Co2YCaSi (Imm2), in the CaYCo2Ga lattice by PBEsol+DMFT => electronic heat capacity coefficient 18.850 mJ/(mol K²)